formula  space group  system  functional  remark  formation enthalpy [eV]
ordered W0.5Mo0.5Rh  #25  point defect W_{Rh}⁰ (site 2 of 2), 32-atom cell, from the pure elements  PET-OMAD-S (machine-learned potential)  -  1.52
Co3CuAl4  #123  point defect Va_{Al}⁰ (13-fold site), 32-atom cell, from the pure elements  DFT-HSE06  doubtful: it includes the strain energy of another functional's geometry  2.25